DFT results

HSE06 hybrid DFT gives electrons trapped by the film itself in amorphous Ge2As3Se5 (mean over sites) (remark: this method missed its lab check; a learned potential made the glass; only 3 of 6 sites gave a value) a vertical transition level (-2 → -1) relative to the valence band maximum of 0.69 eV and a vertical CTL (-2 → -1) depth from the CBM of 1.02 eV.
HSE06 hybrid DFT predicts that a europium dopant on a titanium site (EuTi) in glassy O66.67Ti33.33 (site-to-site average) (remark: this method missed its lab check; a learned potential made the glass) has a vertical transition level (0 → -1) relative to the valence band maximum of 2.73 eV, a vertical CTL (0 → -1) depth from the CBM of 1.51 eV, a vertical transition level (-2 → -1) relative to the valence band maximum of 2.87 eV and a vertical CTL (-2 → -1) depth from the CBM of 1.37 eV.
HSE06 hybrid DFT gives a phosphorus dopant on a silicon site (PSi) in glassy Hf16.67O66.67Si16.67 (site-to-site average) (remark: this method missed its lab check; a learned potential made the glass) a vertical transition level (0 → +1) relative to the valence band maximum of 1.17 eV, a vertical CTL (0 → +1) depth from the CBM of 4.76 eV, a vertical transition level (0 → -1) relative to the valence band maximum of 5.47 eV, a vertical CTL (0 → -1) depth from the CBM of 0.47 eV, a vertical transition level (-1 → 0) relative to the valence band maximum of 1.00 eV and a vertical CTL (-1 → 0) depth from the CBM of 4.93 eV.
HSE06 hybrid DFT predicts that C on the Ga site (C_Ga) in In0.1429Ga0.1429Zn0.1429O0.5714 glass (mean across sites) (remark: this method missed its lab check; a learned potential made the glass; only 2 of 6 sites gave a value) has a vertical transition level (-1 → 0) relative to the valence band maximum of 0.68 eV and a vertical CTL (-1 → 0) depth from the CBM of 2.06 eV.
HSE06 hybrid DFT predicts that a carbon dopant on an oxygen site (CO) in glassy Nb28.57O71.43 (site-to-site average) (remark: this method missed its lab check; a learned potential made the glass) has a vertical transition level (+1 → +2) relative to the valence band maximum of 1.87 eV, a vertical CTL (+1 → +2) depth from the CBM of 2.45 eV, a vertical transition level (+1 → 0) relative to the valence band maximum of 3.88 eV, a vertical CTL (+1 → 0) depth from the CBM of 0.47 eV, a vertical transition level (0 → +1) relative to the valence band maximum of 1.93 eV and a vertical CTL (0 → +1) depth from the CBM of 2.39 eV.
HSE06 hybrid DFT gives a thallium dopant on a silicon site (TlSi) in glassy O66.67Si33.33 (site-to-site average) (remark: this method missed its lab check; a learned potential made the glass; HSE06 spreads holes too much in silica; often inside a band) a vertical transition level (-1 → -2) relative to the valence band maximum of 8.10 eV and a vertical CTL (-1 → -2) depth from the CBM of -0.61 eV.
HSE06 hybrid DFT gives Ag on Al's site in amorphous Al2O3 (mean over sites) (remark: this method missed its lab check; a learned potential made the glass) a vertical transition level (0 → -1) relative to the valence band maximum of 3.40 eV, a vertical CTL (0 → -1) depth from the CBM of 2.06 eV, a vertical transition level (-1 → 0) relative to the valence band maximum of 0.55 eV, a vertical CTL (-1 → 0) depth from the CBM of 4.87 eV, a vertical transition level (-1 → -2) relative to the valence band maximum of 4.36 eV and a vertical CTL (-1 → -2) depth from the CBM of 1.10 eV.
HSE06 hybrid DFT gives P on O's site in amorphous Ga2O3 (mean over sites) (remark: this method missed its lab check; a learned potential made the glass) a vertical transition level (0 → +1) relative to the valence band maximum of 0.51 eV, a vertical CTL (0 → +1) depth from the CBM of 3.24 eV, a vertical transition level (-1 → 0) relative to the valence band maximum of 1.17 eV and a vertical CTL (-1 → 0) depth from the CBM of 2.58 eV.
HSE06 hybrid DFT predicts that interstitial Al in amorphous Al3O3N (mean over sites) (remark: this method missed its lab check in oxides; a learned potential made the glass) has a vertical transition level (+2 → +3) relative to the valence band maximum of 0.54 eV, a vertical CTL (+2 → +3) depth from the CBM of 4.04 eV, a vertical transition level (+1 → +2) relative to the valence band maximum of 0.93 eV and a vertical CTL (+1 → +2) depth from the CBM of 3.65 eV.
HSE06 hybrid DFT predicts that a scandium dopant on an yttrium site (ScY) in glassy O60Y40 (site-to-site average) (remark: this method missed its lab check; a learned potential made the glass; only 3 of 6 sites gave a value) has a vertical transition level (+1 → 0) relative to the valence band maximum of 2.46 eV and a vertical CTL (+1 → 0) depth from the CBM of 2.78 eV.
HSE06 hybrid DFT gives a vacancy on the oxygen site (VO) in glassy N18.18O45.45Si36.36 (site-to-site average) (remark: this method missed its lab check in oxides; a learned potential made the glass; HSE06 spreads holes too much in silica; only 2 of 6 sites gave a value) a vertical transition level (0 → +1) relative to the valence band maximum of -0.31 eV and a vertical CTL (0 → +1) depth from the CBM of 5.52 eV.
HSE06 hybrid DFT gives an interstitial lithium atom (Li_i) in glassy O60Sr20Ti20 (site-to-site average) (remark: this method missed its lab check; a learned potential made the glass; only 2 of 6 sites gave a value) a vertical transition level (0 → +1) relative to the valence band maximum of 2.71 eV and a vertical CTL (0 → +1) depth from the CBM of 2.19 eV.